{"formula": "CaY2Mg", "sg": "P4mm", "xc": "r2SCAN", "energy above hull [meV/atom]": 56, "cohesive energy [eV/atom]": 3.01, "states at Fermi level [per eV per atom]": 0.85, "unenhanced Sommerfeld coefficient [mJ/(mol K²)]": 8.04, "density [g/cm³]": 3.06}
{"formula": "Ta4WMn5", "sg": "P4/mmm", "xc": "r2SCAN", "energy above hull [meV/atom]": 62, "cohesive energy [eV/atom]": 5.64, "states at Fermi level [per eV per atom]": 0.29, "unenhanced Sommerfeld coefficient [mJ/(mol K²)]": 6.8, "density [g/cm³]": 14.09, "formation energy with spin-orbit coupling [eV/atom]": -0.056}
{"formula": "AlAgCo2", "sg": "P3m1", "xc": "PBEsol+DMFT", "electronic heat capacity coefficient γ [mJ/(mol K²)]": 62.40}
{"formula": "Cu3Li4KF12", "sg": "Im-3", "xc": "r2SCAN", "energy above hull [meV/atom]": 28, "cohesive energy [eV/atom]": 3.94, "states at Fermi level [per eV per atom]": 0.76, "unenhanced Sommerfeld coefficient [mJ/(mol K²)]": 36.0, "density [g/cm³]": 3.90}
{"formula": "L12 SnPd3", "xc": "r2SCAN", "specific heat at 300 K [J/(g K)]": 0.230, "electrons part of heat capacity [J/(mol K)]": 0.4}
{"formula": "TiAsSe4", "sg": "P2/m", "xc": "PBEsol+DMFT", "electronic heat capacity coefficient γ [mJ/(mol K²)]": 6.504}
{"formula": "InAu4Ba2Si3", "sg": "P-4m2", "xc": "r2SCAN", "energy above hull [meV/atom]": 61, "cohesive energy [eV/atom]": 3.92, "states at Fermi level [per eV per atom]": 0.42, "unenhanced Sommerfeld coefficient [mJ/(mol K²)]": 10.0, "density [g/cm³]": 9.34, "formation energy with spin-orbit coupling [eV/atom]": -0.521}
{"formula": "PdTi2N", "sg": "R3m", "xc": "r2SCAN", "energy above hull [meV/atom]": 69, "cohesive energy [eV/atom]": 5.79, "states at Fermi level [per eV per atom]": 0.75, "unenhanced Sommerfeld coefficient [mJ/(mol K²)]": 7.04, "density [g/cm³]": 7.09}
{"formula": "AlLaSi", "sg": "I-4m2", "xc": "r2SCAN", "energy above hull [meV/atom]": 34, "cohesive energy [eV/atom]": 4.77, "states at Fermi level [per eV per atom]": 0.17, "unenhanced Sommerfeld coefficient [mJ/(mol K²)]": 1.23, "density [g/cm³]": 4.66}
{"formula": "VAu2Br6", "sg": "C2/c", "xc": "r2SCAN+U+rVV10", "energy above hull [meV/atom]": 93, "states at Fermi level [per eV per atom]": 0.30, "unenhanced Sommerfeld coefficient [mJ/(mol K²)]": 6.48, "density [g/cm³]": 6.03, "formation energy with spin-orbit coupling [eV/atom]": -0.435}
{"formula": "In6TiHf5", "sg": "Immm", "xc": "r2SCAN", "energy above hull [meV/atom]": 4, "cohesive energy [eV/atom]": 4.50, "states at Fermi level [per eV per atom]": 0.59, "unenhanced Sommerfeld coefficient [mJ/(mol K²)]": 16.6, "density [g/cm³]": 10.74, "formation energy with spin-orbit coupling [eV/atom]": -0.257}
{"formula": "Ni2VTe3", "sg": "P2_1/m", "case": "2D slab, 1 layer", "xc": "PBEsol+DMFT", "electronic heat capacity coefficient γ [mJ/(mol K²)]": 8.580}